Calculated properties

When F(S) in Y3CuSiS7 in P6_3 (site 6c at 0.11 0.58 0.74) is calculated with HSE06, the (+/-) CTL above the VBM is 2.15 eV and the (+/-) CTL below the CBM is 0.60 eV.
We ran HSE06 on B on Si's site in 6H-SiC in P63mc (site 2b at 1/3 2/3 0.17) (remark: further charges may be stable) and found that its (+/0) CTL above the VBM is 0.27 eV, its donor ionization energy (+/0) is 2.65 eV, its acceptor ionization energy (0/-) is 0.37 eV and its (0/-) CTL below the CBM is 2.54 eV. Experiment gives SiC (6H, P63mc) a defect level above the valence band of 698 meV (for B, acceptor, hexagonal site, photoluminescence) and a defect level above the valence band of 0.723 eV (for B, acceptor).
When Se(S) in Mg5SeS4 in I4/mmm (site 4e at 0 0 0.1) is calculated with r2SCAN with HSE06 band edges, the (+/0) CTL above the VBM is 0.18 eV and the donor ionization energy (+/0) is 3.33 eV.
When Cl(O) in α-zinc pyrovanadate (site 8f at 0.22 0.42 0.11) is calculated with HSE06, the (+/0) CTL above the VBM is 2.05 eV and the donor ionization energy (+/0) is 1.98 eV.
We ran HSE06 on Va(Te) in RhGeTe in Pbca and found that its (2+/+) CTL above the VBM is 0.31 eV and its (2+/+) CTL below the CBM is 0.35 eV.
When As on Ga's site in CuPt-ordered GaAlAs2 in R3m is calculated with DD-RSH-CAM, the (2+/+) CTL above the VBM is 0.72 eV, the (2+/+) CTL below the CBM is 1.20 eV, the (+/0) CTL above the VBM is 1.09 eV and the donor ionization energy (+/0) is 0.83 eV.
When Va(Ba) in Ba2Y2O5 in C2/m is calculated with r2SCAN with HSE06 band edges (remark: further charges may be stable), the (2+/0) CTL above the VBM is 0.50 eV, the (2+/0) CTL below the CBM is 3.85 eV, the (-/2-) CTL above the VBM is 1.13 eV and the (-/2-) CTL below the CBM is 3.22 eV.
We ran r2SCAN with HSE06 band edges on H(i) in Ba3Sc4O9 in R-3m and found that its (+/-) CTL above the VBM is 3.01 eV and its (+/-) CTL below the CBM is 1.95 eV.
When interstitial H in HgZn3Se4 in Pmn21 is calculated with DD-RSH-CAM, the (+/-) CTL above the VBM is 1.95 eV and the (+/-) CTL below the CBM is 0.25 eV.
We ran r2SCAN with HSE06 band edges on Rb vacancy in RbTmO2 in R-3m (remark: further charges may be stable; 4f levels left out) and found that its acceptor ionization energy (0/-) is 0.87 eV and its (0/-) CTL below the CBM is 4.29 eV.
We ran r2SCAN with HSE06 band edges on N(i) in w-boron nitride and found that its (+/0) CTL above the VBM is 1.47 eV, its donor ionization energy (+/0) is 5.06 eV, its acceptor ionization energy (0/-) is 3.00 eV and its (0/-) CTL below the CBM is 3.53 eV.
We ran HSE06 on Ti(Ga)-Be(Ga) in beta-gallia in C2/m and found that its (+/0) CTL above the VBM is 0.66 eV, its donor ionization energy (+/0) is 3.53 eV, its acceptor ionization energy (0/-) is 4.06 eV and its (0/-) CTL below the CBM is 0.12 eV.
We ran HSE06 on Zr(Bi) in rhombohedral dibismuth tritelluride in R-3m (remark: further charges may be stable) and found that its (+/0) CTL above the VBM is 0.87 eV and its donor ionization energy (+/0) is 0.00 eV.
We ran r2SCAN+rVV10 with HSE06 band edges on Va(Zn) in ZnTe (zinc telluride) in P6_3mc (site 2b at 1/3 2/3 0.12) (remark: further charges may be stable) and found that its (-/2-) CTL above the VBM is 0.76 eV and its (-/2-) CTL below the CBM is 1.56 eV.
When Te(Sb) in K3Au3Sb2 in R-3m is calculated with HSE06, the (+/0) CTL above the VBM is 1.38 eV and the donor ionization energy (+/0) is 0.01 eV.
We ran r2SCAN with HSE06 band edges on Pb(i) in PbUO4 (lead uranate) in Pbcm (remark: further charges may be stable) and found that its (4+/2+) CTL above the VBM is 0.72 eV and its (4+/2+) CTL below the CBM is 2.42 eV.
We ran r2SCAN with HSE06 band edges on F(O) in apatite-type Ba5V3O12F (site 12i at 0.09 0.35 0.58) (remark: further charges may be stable) and found that its (+/0) CTL above the VBM is 3.84 eV and its donor ionization energy (+/0) is 1.85 eV.
When Nb on Hf's site in Mg2HfO4 in C2/m is calculated with r2SCAN with HSE06 band edges, the acceptor ionization energy (0/-) is 4.91 eV.
When F(Te) in BiSbTe3 in P2/m (site 1e at 0.5 0.5 0) is calculated with r2SCAN+rVV10 with HSE06 band edges, the (+/-) CTL above the VBM is 0.44 eV and the (+/-) CTL below the CBM is 0.20 eV.
When Va(Ta) in Sr2NdTaO6 in P2_1/c is calculated with DD-RSH-CAM (remark: 4f levels left out), the (3-/5-) CTL above the VBM is 3.27 eV and the (3-/5-) CTL below the CBM is 3.38 eV.
When Ta(Mg) in MgTa2O6 (magnesium ditantalate) in Pbcn is calculated with DD-RSH-CAM, the (2-/3-) CTL above the VBM is 6.25 eV and the (2-/3-) CTL below the CBM is 0.88 eV.
We ran PBE0 on Va(Sc)-Va(O) in cubic scandium(III) oxide and found that its (-/2-) CTL above the VBM is 5.03 eV and its (2-/3-) CTL above the VBM is 5.80 eV.
When Sn on In's site in BaIn2O4 in P21/c (site 4e at 0.08 0.24 0.19) is calculated with r2SCAN with HSE06 band edges, the (+/0) CTL above the VBM is 2.70 eV and the donor ionization energy (+/0) is 0.01 eV.
When S on Tl's site in TlNdS2 in R-3m is calculated with HSE06 (remark: 4f levels left out), the acceptor ionization energy (0/-) is 0.00 eV and the (0/-) CTL below the CBM is 2.16 eV.